Task: estimate the r²SCAN result for La2PaN4 (Pbam).
Answer: convex hull distance ΔE_hull 72 meV atom⁻¹, energy of cohesion 6.34 eV per atom, density of states at the Fermi level 0.19 per eV per atom, Sommerfeld constant without mass enhancement 3.22 mJ/(mol K²), density 8.02 g/cc and DFT+SOC formation energy -1.603 eV per atom

Q: What does r²SCAN give for Co3Ta (I4/mmm)?
A: The convex hull distance ΔE_hull is 55 meV atom⁻¹, the energy of cohesion is 5.58 eV per atom, the density of states at the Fermi level is 0.45 per eV per atom, the Sommerfeld constant without mass enhancement is 4.24 mJ/(mol K²), the density is 12.25 g/cc and the DFT+SOC formation energy is -0.054 eV per atom.
Measurements on Co3Ta (α, Cu3Au type, Pm-3m) find a density of 12.25 g/cm³ (X-ray density, metastable phase, X-ray diffraction).

Q: What does r²SCAN give for AuPt4La (F-43m)?
A: The convex hull distance ΔE_hull is 7 meV atom⁻¹, the energy of cohesion is 5.80 eV per atom, the density of states at the Fermi level is 0.52 per eV per atom, the Sommerfeld constant without mass enhancement is 7.32 mJ/(mol K²), the density is 16.66 g/cc and the DFT+SOC formation energy is -0.749 eV per atom.

Q: What does PBEsol give for Sr3SeTe2 (P-3m1)?
A: The C_p at room temperature is 149.28 J/(mol K), the standard entropy at 298.15 K is 265.92 J/(mol K), the long-wavelength refractive index n_∞ averaged over polarisation directions is 2.456 and the birefringence n_∥ − n_⊥ relative to the optic axis is -0.008.

Q: What does PET-OMAD-S (machine-learned potential) give for BeMgSe2 (Cm)?
A: The lowest ω_opt(Γ) (< 0 if imaginary) is 59.47 cm-1, the mean linear expansion coefficient α at room temperature is 6.164 ppm/K, the overall Grueneisen parameter (T = 300 K) is 0.633, the C_p at room temperature is 86.88 J/(mol K) and the standard entropy at 298.15 K is 112.60 J/(mol K).

Task: estimate the r²SCAN result for Ti3GeN2 (P63/mmc).
Answer: convex hull distance ΔE_hull 22 meV atom⁻¹, energy of cohesion 6.09 eV per atom, density of states at the Fermi level 0.42 per eV per atom, Sommerfeld constant without mass enhancement 6.00 mJ/(mol K²) and density 5.83 g/cc

Task: estimate the r²SCAN result for Ta5WMn4 (P4/mmm).
Answer: convex hull distance ΔE_hull 41 meV atom⁻¹, energy of cohesion 6.15 eV per atom, density of states at the Fermi level 0.51 per eV per atom, Sommerfeld constant without mass enhancement 12.1 mJ/(mol K²), density 14.76 g/cc and DFT+SOC formation energy -0.097 eV per atom

Q: What does r²SCAN give for ZnCo (P4/nmm)?
A: The convex hull distance ΔE_hull is 59 meV atom⁻¹, the energy of cohesion is 3.10 eV per atom, the density of states at the Fermi level is 0.60 per eV per atom, the Sommerfeld constant without mass enhancement is 2.84 mJ/(mol K²) and the density is 8.44 g/cc.

Task: estimate the r²SCAN result for Al2Pd8Sb (Imm2).
Answer: convex hull distance ΔE_hull 68 meV atom⁻¹, energy of cohesion 4.42 eV per atom, density of states at the Fermi level 0.41 per eV per atom, Sommerfeld constant without mass enhancement 10.7 mJ/(mol K²), density 9.97 g/cc and DFT+SOC formation energy -0.547 eV per atom

Task: estimate the first-order quasi-harmonic phonons in HSE06 (with r²SCAN's k-mesh correction) result for defect chalcopyrite Ga2ZnS4 (I-4).
Answer: HSE06 bulk modulus (Reuss average) at room temperature 46.2 GPa, HSE06 mean CLTE, 300 K to 1000 K 8.7 ppm/K, mean linear thermal expansivity α_V/3 at room temperature from HSE06 7.8 ppm/K, HSE06-calculated mean Grüneisen constant at room temperature 0.64, specific heat at constant pressure at room temperature calculated with HSE06 156.1 J/(mol K) and (∂P/∂T)_V at room temperature (HSE06) 1.10 MPa/K
In the lab, Ga2ZnS4 (phase not stated) shows a heat capacity of 164.6 J/(mol K) (300 K, smoothed values).

Q: What does r²SCAN+rVV10 give for InAsS (P21/m)?
A: The S_vib at 50 K is 15.6 J/(mol K), the S_vib at 100 K is 41.7 J/(mol K), the S_vib at 200 K is 82.5 J/(mol K), the S_vib at 298 K is 110.1 J/(mol K), the S_vib at 600 K is 160.8 J/(mol K) and the S_vib at 1000 K is 198.6 J/(mol K).

Task: estimate the PBEsol result for Al2Ga2InAs5 (I-4m2).
Answer: lowest ω_opt(Γ) (< 0 if imaginary) 49.13 cm-1, mean linear expansion coefficient α at room temperature 4.287 ppm/K, overall Grueneisen parameter (T = 300 K) 0.542, C_p at room temperature 229.6 J/(mol K) and standard entropy at 298.15 K 329.5 J/(mol K)

Task: estimate the PBEsol+DMFT result for BiNiIn2AgSb (C2) (under 8 GPa).
Answer: γ_el 6.012 mJ/(mol K²)

Q: What does PBEsol+DMFT give for the (10-10) surface of Cu4AgNi (P-3m1) (9.0 Å thick layer)?
A: The γ_el is 13.692 mJ/(mol K²).

Q: What does r²SCAN give for Ga2RhY6 (P-62m)?
A: The convex hull distance ΔE_hull is 55 meV atom⁻¹, the energy of cohesion is 4.52 eV per atom, the density of states at the Fermi level is 0.41 per eV per atom, the Sommerfeld constant without mass enhancement is 8.73 mJ/(mol K²) and the density is 5.57 g/cc.

Q: What does r²SCAN give for CuPt4Y (F-43m)?
A: The convex hull distance ΔE_hull is 78 meV atom⁻¹, the energy of cohesion is 5.81 eV per atom, the density of states at the Fermi level is 0.68 per eV per atom, the Sommerfeld constant without mass enhancement is 9.54 mJ/(mol K²), the density is 14.9 g/cc and the DFT+SOC formation energy is -0.669 eV per atom.